Computed values

[r2SCAN+rVV10] KLi3Pa2Se6 (C2/m): mean Bader charge (K) = 0.78 e, mean Bader charge (Li) = 0.91 e, mean Bader charge (Pa) = 2.08 e, mean Bader charge (Se) = -1.28 e